Calculated properties

At the Boltzmann equation in r²SCAN level, tetragonal ZrPt₈ (I4/mmm) (temperature: 300) shows a mean width of the phonons, as a share of their frequency, at 300 K by the Boltzmann equation in r2SCAN of 1.16 %. At the r²SCAN+rVV10 with HSE06 band edges level, interstitial Bi in BaMg5Bi4 (P-3m1) (in the growth that favours it most) shows a formation energy with Fermi level at valence band top (charge +1) of 1.50 eV and a formation energy with Fermi level at valence band top (charge -1) of 2.60 eV. At the r²SCAN level, YFe2SiP (I4mm) shows a largest spin moment within a sphere of 2.05 μB and a best other order less best altermagnet of -6.2 meV per magnetic atom. At the Stillinger-Weber (force field) level, Hg2Cd3S2Te3 (Imm2) shows a bulk modulus of 48 GPa. According to r²SCAN + SOC, cubic ScMnCu₄ (F4̄3m) has a spin magnetisation of 0.63 T. At the r²SCAN level, orthorhombic Ir₂TiSi (Cmcm) shows a net moment of 0.0 μB per atom. At the r²SCAN + SOC level, hexagonal Hf₂N₂S (P6₃/mmc) shows a valence spin splitting of 0.00 meV, a valence spin splitting coefficient α of 0.00 eV Å, a conduction spin splitting of 0.00 meV and a conduction spin splitting coefficient α of 0.00 eV Å. At the r²SCAN level, monoclinic Mg₃In₄Ga₂ (C2/c) shows a volume of 23 Å³ per atom.